Computed values

Task: estimate the GGA-PBE result for CaMnO3 in #140.
Answer: volume of the unit cell (20 atoms) 210.7 Å³

Task: estimate the r²SCAN result for Li2LuAlO4 in I-42m.
Answer: volume of the conventional unit cell 161.1 Å³ and number of atoms in the cell 16

Task: estimate the SevenNet-l3i5+D3(BJ) (machine-learned potential) result for Sc2ZrGeO7 in Cmc21.
Answer: volume of the unit cell (Z = 4) 524.9 Å³

Q: What does RPBE give for Hf2MoWO10 in #8?
A: The volume of the conventional unit cell is 399.2 Å³ and the number of formula units Z is 2.

Q: What does DFT-LDA give for RbBSe3 in #14?
A: The unit cell volume is 501.2 Å³ and the number of formula units Z is 4.

Q: What does GGA-PBE give for L12 WCo3?
A: The unit-cell volume (Z = 1) is 46.42 Å³.

Task: estimate the GGA-PBEsol result for VSn2 in Fddd.
Answer: conventional cell volume 942.8 Å³, number of formula units Z 16 and volume per atom 19.64 Å³

Task: estimate the GGA-PBEsol result for B4PAsSb2 in #160.
Answer: unit cell volume (hexagonal axes, 24 atoms) 363.4 Å³